vdW-DF-cx run on ZrTe₃ (zirconium tritelluride) in P2₁/m finished: volume of the conventional unit cell (8 atoms) = 226.6 Å³
SevenNet-l3i5 (machine-learned potential) run on ZnS (zinc sulphide) in P3m1 finished: volume of the conventional unit cell = 324.1 Å³, number of formula units Z = 8, volume per atom = 20.25 Å³
PET-OMAD-S (machine-learned potential) run on Al₃Bi₂P in P3m1 finished: volume of the conventional unit cell (6 atoms) = 165.6 Å³, volume per atom = 27.61 Å³
PET-OMAD-S (machine-learned potential) run on BrClRb₂ in P4/mmm finished: volume of the conventional unit cell (4 atoms) = 126.3 Å³
r2SCAN run on As₃C₃Cr₄Ta₂ in C2/c finished: volume of the conventional unit cell = 617.8 Å³, number of atoms in the cell = 48, volume per atom = 12.87 Å³
MACE-MPA-0 (machine-learned potential) run on Mg₂S₃SeZn₂ in Amm2 finished: volume of the conventional unit cell = 361.4 Å³, number of formula units Z = 2
HSE06 run on Br₂Cl₄K₂Mn in I4/mmm finished: volume of the conventional unit cell = 510.1 Å³, number of formula units Z = 2
HSE06 run on intermetallic BaRhNiGa₂ in I-4m2 finished: volume of the conventional unit cell = 207.5 Å³, number of formula units Z = 2
EAM (force field) run on δ-Al₃Pd₂ in P-3m1 finished: volume of the conventional unit cell = 88.48 Å³, number of formula units Z = 1
LDA run on Al₂GeN₄Zn in Pm finished: volume of the conventional unit cell (8 atoms) = 84.85 Å³
r2SCAN run on Ti2CoNi5 in Cmcm finished: volume of the conventional unit cell = 364.5 Å³, number of atoms in the cell = 32
PBEsol run on Hf3ZrN4 in Pm-3m finished: volume of the conventional unit cell = 92.11 Å³, number of atoms in the cell = 8, volume per atom = 11.51 Å³